DFT results

[r2SCAN] Li4DyY3S8 (R-3m, rhombohedral): mh (∥ ab) = 2.3 m₀, hole effective mass along c = 0.45 m₀
[r2SCAN+rVV10] C22H20Mn2N4O12P2 (P-1): effective mass of electrons at an angle of 20° to the normal of the (100) plane = 4.6 m₀
[PBEsol] YLu3Sb2Te2 (Cm, monoclinic): lowest Γ-point phonon frequency excluding acoustic modes (imaginary reported as negative) = 63.49 cm^-1
[r2SCAN+U+rVV10] TlIn2CrBr6 (P21/c): spin splitting between the valence band edges = 0.08 eV, absolute difference between majority- and minority-spin CBM energies = 1.32 eV